Calculated properties

compound & space group & system & method & remark & formation energy with Fermi level at valence band top (charge +2) [eV] & formation energy with Fermi level at valence band top (charge +1) [eV] & formation energy with Fermi level at valence band top (charge 0) [eV] \\
\hline
orthorhombic Ba$_{2}$CaBi$_{2}$ & Cmc2$_{1}$, orthorhombic & Ca self-interstitial ($\mathrm{Ca_{i}}$), at the allowed chemical potentials that minimize its formation energy & r2SCAN+rVV10 with HSE06 band edges & further charges may be stable & -1.36 & -0.09 & 1.26 \\